Computed values

Compound, Symmetry, Functional, Result
Cr3Ag4K2O12, "P1, No. 1", DFT-PBEsol, volume of the unit cell (Z = 1) 327.6 Å³
Ti4ZnIn3, P4/mmm, DFT-PBEsol, unit cell volume 140.2 Å³; number of atoms in the cell 8
Sc2Ti2NbC2N3, R-3m, DFT-PBEsol, "unit cell volume (hexagonal axes, Z = 3) 313.5 Å³"
CdPbSe2, "P3m1, No. 156", PET-MAD-S 1.6 (machine-learned potential), unit-cell volume 134.9 Å³; number of atoms in the cell 4; volume per atom 33.72 Å³